| compound | space group | theory | remark | cell volume V (hexagonal axes) [Å³] | number of atoms in the cell |
|---|---|---|---|---|---|
| SnP₂S₆ | No. 146 | revPBE | it relaxed far from the starting structure | 917.2 | 27 |